{"compound": "SnGeTeS", "space_group": "R3m, #160", "method": "r2SCAN+rVV10", "volume of the conventional unit cell (hexagonal axes, 12 atoms) [Å³]": 316.0}
{"compound": "AlTi10Sb5", "space_group": "I422, #97", "method": "r2SCAN", "volume of the conventional unit cell (Z = 2) [Å³]": 580.8}
{"compound": "PbZr3C", "space_group": "Cmcm, #63", "method": "PET-OMat-S (machine-learned potential)", "volume of the conventional unit cell (20 atoms) [Å³]": 392.3}
{"compound": "Al2AsSb", "space_group": "Aem2, #39", "method": "PBEsol", "volume of the conventional unit cell [Å³]": 830.1, "number of formula units Z": 8}
{"compound": "Hf2MoWFe8", "space_group": "P3m1", "method": "PBEsol", "remark": "doubtful", "volume of the conventional unit cell (12 atoms) [Å³]": 149.3, "volume per atom [Å³]": 12.44}
{"compound": "AlTi2N MAX phase", "method": "HSE06+D3", "volume of the conventional unit cell (Z = 2) [Å³]": 98.56}
{"compound": "AISe (AgInSe2)", "space_group": "Pmn21, #31", "method": "PBEsol", "volume of the conventional unit cell (8 atoms) [Å³]": 220.2}
{"compound": "AuScHg", "space_group": "P-62m, #189", "method": "HISS", "volume of the conventional unit cell [Å³]": 180.6, "number of atoms in the cell": 9}
{"compound": "Cs2InVBr6", "space_group": "Fm-3m", "method": "r2SCAN+U+rVV10", "volume of the conventional unit cell (40 atoms) [Å³]": 1392}
{"compound": "AlZr4N3", "space_group": "P63/mmc, #194", "method": "PET-MAD-S 1.6 (machine-learned potential)", "volume of the conventional unit cell (Z = 2) [Å³]": 228.9}
{"compound": "Pt2VMoSe8", "space_group": "P2, #3", "method": "rev-vdW-DF2", "volume of the conventional unit cell [Å³]": 251.8, "number of atoms in the cell": 12}
{"compound": "Al10Ni3CoTi2", "space_group": "Amm2, #38", "method": "PBEsol", "volume of the conventional unit cell (Z = 2) [Å³]": 433.8}